DFT results

compound, space group, functional, result
KAg₅Te₃, P4₂/mnm, r2SCAN+rVV10, formation energy -0.31 eV/atom
Ti4Ta2Ge5, Ibam, r2SCAN, states at the Fermi level per eV per atom of its element (Ti 3d) 1.05; states at the Fermi level per eV per atom of its element (Ta 5d) 0.42; states at the Fermi level per eV per atom of its element (Ge 4s) 0.010; states at the Fermi level per eV per atom of its element (Ge 4p) 0.071